{"formula": "NbPd12Cu3", "sg": "P4/mmm", "xc": "r2SCAN", "reflectivity (450 nm) [%]": 56, "reflectivity (550 nm) [%]": 63, "reflectivity (633 nm) [%]": 69, "reflectivity (650 nm) [%]": 69}